Simulation summary

BL NiTe
functional: r2SCAN+rVV10
perpendicular interlayer spring constant per unit area (k_⊥): 106 GPa/nm
interlayer shear force constant per unit area: 30.0 GPa/nm
vertical distance between the layers' facing surface atoms: 2.97 angstrom

BL AgGaP2Se6
functional: r2SCAN+rVV10
perpendicular interlayer spring constant per unit area (k_⊥): 45.3 GPa/nm
interlayer shear force constant per unit area: 13.4 GPa/nm
vertical distance between the layers' facing surface atoms: 3.292 angstrom